Calculated properties

We ran r2SCAN+SOC on tetragonal AuCuIn4 [P4/mmm, #123] and found that its cell volume (Z = 1) is 132.4 Å³.

When tetragonal RuCo2GeSi2 [P4mm, #99] is calculated with PET-OMat-S (machine-learned potential), the unit cell volume is 72.31 Å³, the number of atoms in the cell is 6 and the volume per atom is 12.05 Å³.